[r2SCAN+rVV10] C10H10F6O [P-1]: energy above the convex hull = 284 meV atom⁻¹, E_coh = 4.64 eV atom⁻¹, density = 1.77 g/cm^3
[hybrid DFT (HSE06)] Na6MnTe4 [P63mc], (10-10) surface, ending in Na over 2 Na, from the bulk band edges: surface electron affinity χ = 1.52 eV
[r2SCAN+rVV10] Tl2Nb3Br9 [C2/m], at 600 K: intragranular κ_lat along the a axis (grain size 100 nm) = 0.27 W/(m K), lattice thermal conductivity along the b axis within a single 100 nm grain = 0.21 W/(m K), lattice contribution to the thermal conductivity along c within one grain of size 100 nm = 0.24 W/(m K)
[hybrid DFT (HSE06)] Mn2HfTaO8 [Cmmm, no. 65]: calculated energy gap = 0.00 eV